Simulation summary

Crystal  Symmetry  Theory  Separation of the two highest valence bands in the VBM spin channel [eV]
Ce7BBr12  #148  r2SCAN+U  0.28
Ag2ReCl6 (silver hexachlororhenate)  #148  r2SCAN+rVV10  0.14
RuRb2Br4Cl2  #12  r2SCAN+rVV10  0.46
YBi2NiO6  R3  r2SCAN+U  0.15
double perovskite NiSr2TeO6  #12  r2SCAN+U  0.00
WCsH2Cl8  #2  r2SCAN+U+rVV10  0.78
Gd3ReO7  Cmcm  r2SCAN meta-GGA  0.01
PuPbTl2Br8  #10  r2SCAN+rVV10  0.16